Computed values

1. Li₈N₂Se [I4₁md]: r2SCAN powder d 1.84 pm/V, largest d with pump and harmonic polarised alike 4.41 pm/V, Miller ratio 0.029 pm/V
2. Bi₂GeO₅ [Cmc2₁]: r2SCAN powder d 2.90 pm/V, largest d with pump and harmonic polarised alike 4.36 pm/V, Miller ratio 0.051 pm/V
3. SrZrTeO6 [P312]: r2SCAN powder d 1.00 pm/V, largest d with pump and harmonic polarised alike 1.45 pm/V, Miller ratio 0.071 pm/V
4. Ag₂GeS₃ [Cmc2₁]: r2SCAN powder d 27.4 pm/V, largest d with pump and harmonic polarised alike 29.9 pm/V, Miller ratio 0.116 pm/V
5. La₃Bi₅O₁₂ [I-43m]: r2SCAN powder d 3.40 pm/V, largest d with pump and harmonic polarised alike 4.64 pm/V, refractive index 2.168, Miller ratio 0.067 pm/V
6. Ag₂AsPSe₄ [P1]: r2SCAN powder d 50.5 pm/V, largest d with pump and harmonic polarised alike 81.0 pm/V, Miller ratio 0.140 pm/V
7. SrCa₃Hf₄O₁₂ [Pm]: r2SCAN powder d 0.20 pm/V, largest d with pump and harmonic polarised alike 0.40 pm/V, Miller ratio 0.007 pm/V
8. YNbPt₂Sn₂ [Pmn2₁]: r2SCAN powder d 31.2 pm/V, largest d with pump and harmonic polarised alike 52.3 pm/V, Miller ratio 0.006 pm/V